Compound & Symmetry & System & Functional & Remark & Result \\
\hline
Rb2OsCl4F2 & I4/mmm & - & r2SCAN+rVV10 shifted to the HSE06 gap & - & refractive index at 589 nm (across c) 1.81; refractive index at 589 nm (along c) 1.69 \\
Sc$_{2}$Ga$_{2}$Te & R$\bar{3}$m, no. 166 & - & r2SCAN meta-GGA & - & mean Bader charge (Sc) 1.55 e; mean Bader charge (Ga) -0.88 e; mean Bader charge (Te) -1.34 e \\
amorphous Ga13Se87 & - & - & r2SCAN+rVV10 & a learned potential made the glass & harmonic heat capacity (500 K) 0.315 J/(g K); harmonic heat capacity (600 K) 0.317 J/(g K) \\
C$_{14}$H$_{11}$NO$_{2}$ & P$\bar{1}$, no. 2 & - & r2SCAN+rVV10 & - & electrons per atom (filled shells, C 2p) 2.7; band centre from the valence band top (filled shells, C 2p) -4.85 eV; electrons per atom (filled shells, H 1s) 0.7; band centre from the valence band top (filled shells, H 1s) -5.50 eV; electrons per atom (filled shells, O 2p) 4.5; band centre from the valence band top (filled shells, O 2p) -3.79 eV \\
Ca$_{3}$AuGa$_{2}$ & Cmmm, no. 65 & - & r2SCAN meta-GGA & - & volume 24.0 Å³/atom \\
Zr3NbAl2C2 & P-3m1 & P-3m1 order with 17% unlike pairs & TPSS & doubtful: it includes the strain energy of another functional's geometry & energy relative to the P3m1 order -0.082 meV/atom \\
Al$_{2}$BN$_{2}$P & P3m1, no. 156 & - & MACE-MPA-0 (machine-learned potential) & - & formation energy -0.75 eV/atom \\
Co$_{3}$CrSe$_{4}$ & P$\bar{4}$3m, no. 215 & - & r2SCAN meta-GGA & - & computed least direct gap 0.27 eV \\
Tl$_{3}$Sc(BO$_{3}$)$_{2}$ & P$\bar{3}$m1, no. 164 & - & r2SCAN meta-GGA & - & field gradient Vzz (Sc) 0.36 ×10²¹ V/m²; field gradient's asymmetry (Sc) 0.00; quadrupole coupling size (Sc) 1.94 MHz; highest NQR line (Sc) 0.415 MHz; field gradient Vzz (B) 2.68 ×10²¹ V/m²; field gradient's asymmetry (B) 0.00 \\
cubic InAs(110) covered by tetragonal InGaSb$_{2}$(100) [zincblende (110)] & - & - & r2SCAN+rVV10 & - & work of separation 1.30 J/m²; shortest distance across 2.61 Å; interface dipole -0.153 eV \\
Ca$_{5}$As$_{2}$OS & Cmc2$_{1}$, no. 36 & - & r2SCAN meta-GGA & - & formation energy -1.97 eV/atom \\
Ag$_{2}$HgSnSe$_{2}$S$_{2}$ & C2, no. 5 & electron transport & HSE06 + SOC & - & Seebeck coefficient at 300 K (doping 1e+18 per cm³) -216 μV/K; Seebeck coefficient at 300 K (doping 1e+19 per cm³) -76 μV/K; Seebeck coefficient at 300 K (doping 1e+20 per cm³) -23 μV/K \\